Computed values

rhombohedral ZnPtF6 in R-3, rhombohedral
functional: r²SCAN
wavenumber ν̃ of the most intense IR line: 563 cm^-1
infrared intensity I_IR of the strongest IR-active phonon: 908 km/mol
total infrared absorption intensity: 1896 km/mol
highest polar longitudinal optical phonon frequency: 640 cm^-1

tetragonal KMnP in P4/nmm, tetragonal
functional: r2SCAN+rVV10 and HSE06
wavenumber ν̃ of the most intense IR line: 275 cm^-1
infrared intensity I_IR of the strongest IR-active phonon: 529 km/mol
total infrared absorption intensity: 672 km/mol
highest polar longitudinal optical phonon frequency: 323 cm^-1

rhombohedral SrCa2V2O8 in R-3, rhombohedral
functional: r²SCAN
wavenumber ν̃ of the most intense IR line: 779 cm^-1
infrared intensity I_IR of the strongest IR-active phonon: 4371 km/mol
total infrared absorption intensity: 9396 km/mol
highest polar longitudinal optical phonon frequency: 975 cm^-1

rhombohedral RbSbF6 in R-3, rhombohedral
functional: r²SCAN
wavenumber ν̃ of the most intense IR line: 634 cm^-1
infrared intensity I_IR of the strongest IR-active phonon: 523 km/mol
total infrared absorption intensity: 1219 km/mol
highest polar longitudinal optical phonon frequency: 680 cm^-1

monoclinic SnNbF6 in C2/m, monoclinic
functional: r2SCAN and HSE06
wavenumber ν̃ of the most intense IR line: 447 cm^-1
infrared intensity I_IR of the strongest IR-active phonon: 1244 km/mol
total infrared absorption intensity: 4556 km/mol
highest polar longitudinal optical phonon frequency: 624 cm^-1

Bi4MgTe7 in P-3m1
functional: r2SCAN+rVV10 and r2SCAN
wavenumber ν̃ of the most intense IR line: 73 cm^-1
infrared intensity I_IR of the strongest IR-active phonon: 1714 km/mol
total infrared absorption intensity: 6101 km/mol
highest polar longitudinal optical phonon frequency: 234 cm^-1

monoclinic GdWO4Cl in C2/m, monoclinic
functional: r2SCAN and HSE06
wavenumber ν̃ of the most intense IR line: 901 cm^-1
infrared intensity I_IR of the strongest IR-active phonon: 1386 km/mol
total infrared absorption intensity: 5060 km/mol
highest polar longitudinal optical phonon frequency: 1003 cm^-1

tetragonal CuGa2AsS2 in I-4m2, tetragonal
functional: r²SCAN
wavenumber ν̃ of the most intense IR line: 274 cm^-1
infrared intensity I_IR of the strongest IR-active phonon: 462 km/mol
total infrared absorption intensity: 1431 km/mol
highest polar longitudinal optical phonon frequency: 329 cm^-1

tetragonal Sr4CuZnW2O12 in P4/m, tetragonal
functional: r2SCAN and HSE06
wavenumber ν̃ of the most intense IR line: 295 cm^-1
infrared intensity I_IR of the strongest IR-active phonon: 4248 km/mol
total infrared absorption intensity: 21261 km/mol
highest polar longitudinal optical phonon frequency: 775 cm^-1

rhombohedral MoTeS in R3m, rhombohedral
functional: r2SCAN+rVV10 and r2SCAN
wavenumber ν̃ of the most intense IR line: 164 cm^-1
infrared intensity I_IR of the strongest IR-active phonon: 76.5 km/mol
total infrared absorption intensity: 162 km/mol
highest polar longitudinal optical phonon frequency: 417 cm^-1

spinel CoRh2S4
functional: r2SCAN and HSE06
wavenumber ν̃ of the most intense IR line: 329 cm^-1
infrared intensity I_IR of the strongest IR-active phonon: 750 km/mol
total infrared absorption intensity: 1086 km/mol
highest polar longitudinal optical phonon frequency: 353 cm^-1

orthorhombic PbYCuS3 in Pnma, orthorhombic
functional: r²SCAN
wavenumber ν̃ of the most intense IR line: 182 cm^-1
infrared intensity I_IR of the strongest IR-active phonon: 817 km/mol
total infrared absorption intensity: 3248 km/mol
highest polar longitudinal optical phonon frequency: 306 cm^-1

monoclinic AgBi2F8 in C2/m, monoclinic
functional: r2SCAN and HSE06
wavenumber ν̃ of the most intense IR line: 104 cm^-1
infrared intensity I_IR of the strongest IR-active phonon: 1024 km/mol
total infrared absorption intensity: 4148 km/mol
highest polar longitudinal optical phonon frequency: 449 cm^-1

triclinic Rb4SnO4 in P-1, triclinic
functional: r²SCAN
wavenumber ν̃ of the most intense IR line: 577 cm^-1
infrared intensity I_IR of the strongest IR-active phonon: 521 km/mol
total infrared absorption intensity: 3021 km/mol
highest polar longitudinal optical phonon frequency: 647 cm^-1

tetragonal CaV4O9 in P4/n, tetragonal
functional: PBEsol+U
wavenumber ν̃ of the most intense IR line: 545 cm^-1
infrared intensity I_IR of the strongest IR-active phonon: 5109 km/mol
total infrared absorption intensity: 9618 km/mol
highest polar longitudinal optical phonon frequency: 1059 cm^-1

monoclinic Li3Ba2TaN4 in C2/c, monoclinic
functional: r²SCAN
wavenumber ν̃ of the most intense IR line: 657 cm^-1
infrared intensity I_IR of the strongest IR-active phonon: 1912 km/mol
total infrared absorption intensity: 8643 km/mol
highest polar longitudinal optical phonon frequency: 839 cm^-1

monoclinic Ag2HgSiSeS3 in Cm, monoclinic
functional: r²SCAN
wavenumber ν̃ of the most intense IR line: 472 cm^-1
infrared intensity I_IR of the strongest IR-active phonon: 804 km/mol
total infrared absorption intensity: 2628 km/mol
highest polar longitudinal optical phonon frequency: 523 cm^-1

CuZn2TeO6 in P21/c
functional: r2SCAN and HSE06
wavenumber ν̃ of the most intense IR line: 445 cm^-1
infrared intensity I_IR of the strongest IR-active phonon: 653 km/mol
total infrared absorption intensity: 6197 km/mol
highest polar longitudinal optical phonon frequency: 802 cm^-1

YScO2(O2) in Cm
functional: r²SCAN
wavenumber ν̃ of the most intense IR line: 293 cm^-1
infrared intensity I_IR of the strongest IR-active phonon: 747 km/mol
total infrared absorption intensity: 4108 km/mol
highest polar longitudinal optical phonon frequency: 923 cm^-1

tetragonal CsMnP in P4/nmm, tetragonal
functional: r2SCAN+rVV10 and HSE06
wavenumber ν̃ of the most intense IR line: 274 cm^-1
infrared intensity I_IR of the strongest IR-active phonon: 619 km/mol
total infrared absorption intensity: 733 km/mol
highest polar longitudinal optical phonon frequency: 318 cm^-1

orthorhombic Ga2AlN3 in Imm2, orthorhombic
functional: r²SCAN
wavenumber ν̃ of the most intense IR line: 593 cm^-1
infrared intensity I_IR of the strongest IR-active phonon: 1598 km/mol
total infrared absorption intensity: 5590 km/mol
highest polar longitudinal optical phonon frequency: 815 cm^-1

rhombohedral MnTi(SO4)3 in R3c, rhombohedral
functional: r2SCAN+U and HSE06
wavenumber ν̃ of the most intense IR line: 926 cm^-1
infrared intensity I_IR of the strongest IR-active phonon: 4179 km/mol
total infrared absorption intensity: 21785 km/mol
highest polar longitudinal optical phonon frequency: 1307 cm^-1

Cu2MoTe4 in I-42m
functional: r2SCAN+rVV10 and r2SCAN
wavenumber ν̃ of the most intense IR line: 276 cm^-1
infrared intensity I_IR of the strongest IR-active phonon: 124 km/mol
total infrared absorption intensity: 182 km/mol
highest polar longitudinal optical phonon frequency: 278 cm^-1

tetragonal Zn2AuGaTe4 in I-42m, tetragonal
functional: r2SCAN+rVV10 and r2SCAN
wavenumber ν̃ of the most intense IR line: 202 cm^-1
infrared intensity I_IR of the strongest IR-active phonon: 353 km/mol
total infrared absorption intensity: 1074 km/mol
highest polar longitudinal optical phonon frequency: 220 cm^-1